Simulation summary

optB86b-vdW run on AgBiTi2O6 [Pmc2_1] finished: conventional cell volume (20 atoms) = 234.6 Å³, volume per atom = 11.73 Å³